DFT results

| compound | symmetry | case | method | remark | result | measured |
|---|---|---|---|---|---|---|
| Co2NpGeC | Cmcm, no. 63 | - | r²SCAN | - | atomic volume 13.8 Å³/atom | - |
| ordered In0.5Al0.5O | Cm, no. 8 | - | MACE-MPA-0 (machine-learned potential) | - | wavenumber of the lowest-lying optical phonon at the Brillouin zone centre (negative if imaginary) 56.99 cm^-1 | - |
| MgGa | Cmcm | (100) surface, 9.8 Å film | TM | doubtful: it includes the strain energy of another functional's geometry | surface energy σ 0.98 J m-2 | - |
| HoWB4 | Pbam | - | r²SCAN | - | elastic modulus c44 218 GPa; elastic modulus c55 216 GPa; elastic modulus c66 224 GPa | - |
| Ba5N4 | Cmce, no. 64 | - | GGA-PBEsol | - | calculated Eg^dir 0.521 eV | - |
| CuGe7As8Te20 | P1, no. 1 | - | r²SCAN+rVV10 | - | formation energy 0.00 eV atom⁻¹ | - |
| alpha-NaFeO2-type HfSrN2 | - | N vacancy defect (Vac_N) | r²SCAN with HSE06 band edges | further charges may be stable | number of unpaired electrons per defect of charge +3 0.00; number of unpaired electrons per defect of charge +2 1 | - |
| Ga4AlNP4 | P1, no. 1 | - | r²SCAN+D4 | doubtful: it includes the strain energy of another functional's geometry | energy of mixing ΔE_mix (reference states: Al5NP4 and Ga5NP4, both in space group I-4) -7.630 meV per atom | - |
| Bi2NiAlO6 | R3 | - | r²SCAN+U | - | root mean square atomic displacement (Bi, ∥ c, 298 K) 0.072 Å; rms displacement of Bi perpendicular to c at 298 K 0.071 Å; root mean square atomic displacement (Ni, ∥ c, 298 K) 0.070 Å; rms displacement of Ni perpendicular to c at 298 K 0.066 Å; root mean square atomic displacement (Al, ∥ c, 298 K) 0.071 Å; rms displacement of Al perpendicular to c at 298 K 0.064 Å | - |
| Ge4Se3S | Pmn21 | (110) surface, ending in Se over Ge, from the bulk band edges | HSE | - | E_vac − E_VBM 4.90 eV | - |
| B2Al2P3Sb | Cm, no. 8 | - | MACE-MPA-0+D3(BJ) (machine-learned potential) | - | formation energy -0.15 eV atom⁻¹ | - |
| Ga2Y2Sc3N7 | R3m, no. 160 | +1.2% (0001) biaxial strain | GGA-PBEsol | - | electron effective mass 0.35 m0 | - |
| B2SeS2 | I41md, no. 109 | - | r²SCAN | - | lattice vibrational free energy at 50 K 75 meV per atom; lattice vibrational free energy at 100 K 74 meV per atom; lattice vibrational free energy at 200 K 66 meV per atom; lattice vibrational free energy at 298 K 51 meV per atom; lattice vibrational free energy at 600 K -28 meV per atom; lattice vibrational free energy at 1000 K -187 meV per atom | - |
| TlS | R-3m | - | r²SCAN | - | ρ_calc 7.76 g cm⁻³; E_hull (compound itself excluded from the hull) 26 meV per atom; cohesive energy per atom 2.82 eV atom⁻¹; density of states at the Fermi energy 0.05 per eV per atom | TlS (tetragonal, I4/mcm): density 7.62 g/cm³ |
| Ca2ZrTiGe2O10 | P-1 | at 300 K | r²SCAN | - | wavenumber below which vibrational modes carry 50% of the heat current 74 cm^-1; wavenumber below which vibrational modes carry 90% of the heat current 353 cm^-1 | - |
| InMnTlCl4 | P21/m, no. 11 | - | r²SCAN+U+rVV10 | - | calculated Eg^dir 3.35 eV; calculated band gap in the presence of spin-orbit coupling 2.93 eV | - |
| LiNaS | P4/nmm, no. 129 | - | r²SCAN | - | bulk modulus B0 38 GPa | - |
| Ga2AgYb | Pnma, no. 62 | - | r²SCAN | - | density of states at the Fermi level 0.64 per eV per atom | - |
| NiSrO2 | C2/c, no. 15 | - | r²SCAN | - | rigidity modulus 38 GPa; elastic modulus (E) 97 GPa | - |
| ordered Ga0.2Al0.8P | P21, no. 4 | - | HSE | - | calculated Eg^dir 2.90 eV; calculated band gap in the presence of spin-orbit coupling 2.52 eV | - |
| HfZrO4 | Pc | vacancy of Zr next to interstitial H, an ordered alloy | r²SCAN | - | metastable (-/2-) CTL above the VBM 0.94 eV; metastable (2-/3-) CTL above the VBM 0.69 eV | - |
| ZnPt5Pd4 | P4/mmm, no. 123 | - | r²SCAN | - | mean ε2 over 800–2500 nm (interband only, no Drude term) 52 | - |
| CuCoF5 | Immm | - | r²SCAN+U | - | mean atoms-in-molecules (AIM) charge on Cu 1.49 e; mean atoms-in-molecules (AIM) charge on Co 1.96 e; mean atoms-in-molecules (AIM) charge on F -0.69 e | - |
| NpCrSrO6 | P-31c, no. 163 | - | r²SCAN | - | magnetic polarization J 0.27 T | - |